Calculated properties

DFT-HSE06 run on CaCuGe2O6 [P21/c] finished: electronic dielectric constant = 3.46, n = 1.86, birefringence = 0.054, sub-gap reflectivity R = 0.090, high-frequency polarizability α∞ = 12.6 Å³ per formula unit
DFT-r2SCAN run on Zr2Rh2In [P4/mbm] finished: unscreened plasma energy of the conduction electrons = 3.99 eV, unscreened plasma energy (minimum over polarisation directions) = 3.84 eV, lowest plasmon energy = 13.67 eV, solar-weighted absorptance of an optically thick sample = 41 %, visible light transmittance of a 10 nm film = 22 %, bandwidth of hyperbolic dispersion = 0.00 eV
optB86b-vdW run on AgLaSn [P4/nmm] finished: electronic density of states near the Fermi level (within about 0.2 eV) = 0.360 states/eV per atom
r2SCAN+rVV10 run on C13H10FNO [P-1] finished: n(N 2p) per atom summed over filled states = 3.8, mean energy of the filled nitrogen 2p states measured from the valence band edge = -6.01 eV, n(F 2p) per atom summed over filled states = 5.3, mean energy of the filled fluorine 2p states measured from the valence band edge = -5.99 eV
r2SCAN+U run on Cs4FeO4 [P21/c] finished: E_above_hull = 0.0 meV/atom, density ρ = 5.01 g/cm^3
DFT-r2SCAN run on chalcopyrite cadmium silicon phosphide, +1.2% uniaxial strain parallel to [110] finished: strain energy Es = 0.994 meV/atom, uniaxial stress (tension positive) = 1.238 GPa
DFT-r2SCAN run on ZrAuGa [P-6m2] finished: ΔEf = -0.68 eV per atom
DFT-r2SCAN run on Sc2MgFeC [P4/mmm] finished: volume = 16.3 Å³/atom
DFT-r2SCAN run on CaMg2Cu9 [R-3m] finished: dNN(Cu–Cu) = 2.44 Å, Mg–Cu nearest-neighbor distance = 2.86 Å, Ca–Cu nearest-neighbor distance = 2.88 Å
DFT-r2SCAN run on TiC (titanium carbide) [Fm-3m], V_Ti-mediated Ag_Ti diffusion, rock-salt (remark: The search reached its limit of time before it had tried every likely hop, so a lower path is likelier than usual; The C atoms round a vacancy of Ti can bond to each other in many ways, of which a search meets only some) finished: migration energy (Em) for three-dimensional transport = 5.74 eV
r2SCAN+rVV10 with HSE06 band edges run on Rb2Pt3S4 [Fmmm], interstitial S, growth conditions giving the lowest defect formation energy (remark: further charges may be stable) finished: formation energy ΔEf with the Fermi level at the center of the bandgap = 1.79 eV
DFT-r2SCAN run on Ti3WN6 [Ia-3] finished: density ρ = 6.43 g/cm^3, cohesion energy = 6.31 eV per atom